Calculations on BFeRu<sub>2</sub> (P-6m2) with DFT (r2SCAN) yield a cell volume V (4 atoms) of 46.56 Å³ and a volume per atom of 11.64 Å³.
With WC, we obtain for SrTe<sub>3</sub> (P-42<sub>1</sub>m) a cell volume V (Z = 2) of 249.8 Å³ and a volume per atom of 31.22 Å³.
Calculations on AlGa<sub>3</sub>P<sub>4</sub> (P-43m) with DFT (r2SCAN) yield a cell volume V of 162.6 Å³ and a number of formula units Z of 1.
With MACE-MPA-0 (machine-learned potential), we obtain for NaCl-type SeY a cell volume V (Z = 4) of 192.7 Å³ and a volume per atom of 24.09 Å³.
With DFT (PBEsol), we obtain for D022 Al<sub>3</sub>Ta (I4/mmm) a cell volume V of 124.8 Å³ and a number of atoms in the cell of 8.
With DFT (PBE), we obtain for RbScTa2O6 (I-42m) a cell volume V (Z = 2) of 252.3 Å³.
Calculations on As<sub>2</sub>CsLiMn<sub>2</sub> (P4/nmm) with r2SCAN+rVV10 yield a cell volume V (12 atoms) of 276.0 Å³.
Calculations on Bi<sub>6</sub>Pd<sub>4</sub>PtRu (R-3) with AM05 yield a cell volume V (hexagonal axes) of 798.0 Å³ and a number of formula units Z of 3.
With HISS, we obtain for Mg<sub>3</sub>S<sub>3</sub>TeZn (Pm) a cell volume V of 192.6 Å³, a number of formula units Z of 1 and a volume per atom of 24.07 Å³.
Calculations on AlCNSi (P3m1) with WC yield a cell volume V of 41.89 Å³ and a number of atoms in the cell of 4.
Calculations on Cu<sub>2</sub>Ti (Cmcm) with DFT (PBEsol) yield a cell volume V of 154.1 Å³ and a number of atoms in the cell of 12.
With DFT (r2SCAN), we obtain for CsErO<sub>8</sub>W<sub>2</sub> (C2/c) a cell volume V (48 atoms) of 650.9 Å³.
Calculations on epsilon-CW<sub>2</sub> with rSCAN yield a cell volume V (Z = 3) of 112.4 Å³ and a volume per atom of 12.49 Å³.
With r2SCAN+D3(BJ), we obtain for BiBrS (P3m1) a cell volume V (3 atoms) of 89.63 Å³.
Calculations on GeSi (Cm) with DFT (r2SCAN) yield a cell volume V of 512.6 Å³ and a number of formula units Z of 12.
With hybrid DFT (HSE06), we obtain for Hf<sub>2</sub>N<sub>3</sub>NbO<sub>2</sub> (Cmcm) a cell volume V of 430.1 Å³ and a number of atoms in the cell of 32.